compound  space group  case  method  remark  result
CePuH<sub>4</sub>  P4/mmm  -  DFT (r2SCAN)  -  field gradient Vzz (H) 0.07 ×10²¹ V/m²; quadrupole coupling size (H) 0.0048 MHz; highest NQR line (H) 0.0044 MHz
In  Im-3m  -  SCAN+rVV10  -  density of states within about 0.2 eV of the Fermi level 0.444 states/eV per atom; mean Fermi velocity 15.64 10⁵ m/s
TiS3  P21/m  F on S's site, site 2e at 0.74 0.25 0.45  DD-RSH-CAM  further charges may be stable  transition level above valence band (+1/0) 1.09 eV; transition level below conduction band (+1/0) 0.09 eV
CrHfTe<sub>4</sub>  P2/m  -  r2SCAN+rVV10  -  elastic constant (C11) 71.7 GPa; elastic constant (C12) 16.9 GPa; elastic constant (C13) 22.2 GPa; elastic constant (C22) 79.8 GPa; elastic constant (C23) 20.8 GPa; elastic constant (C33) 36.9 GPa
YOsSi3  I4mm  (112) surface  DFT-PBEsol  -  surface energy 1.63 J/m²
Ba<sub>3</sub>Ta<sub>6</sub>Si<sub>4</sub>O<sub>26</sub>  P-62m  -  DFT (r2SCAN)  -  electrons per atom (filled shells, O 2p) 5.1; band centre from the valence band top (filled shells, O 2p) -2.44 eV
C<sub>14</sub>H<sub>13</sub>N<sub>3</sub>O<sub>4</sub>S  P-1  -  r2SCAN+rVV10  -  electrons per atom (filled shells, C 2p) 2.8; band centre from the valence band top (filled shells, C 2p) -4.76 eV; electrons per atom (filled shells, H 1s) 0.7; band centre from the valence band top (filled shells, H 1s) -5.77 eV; electrons per atom (filled shells, O 2p) 4.6; band centre from the valence band top (filled shells, O 2p) -3.75 eV
La3Ag2Au  P4/mmm  -  DFT (r2SCAN)  -  interband ε2 (0.5 eV) 35; interband ε2 (0.75 eV) 28; interband ε2 (1 eV) 22; interband ε2 (1.25 eV) 18; interband ε2 (1.5 eV) 15; interband ε2 (2 eV) 14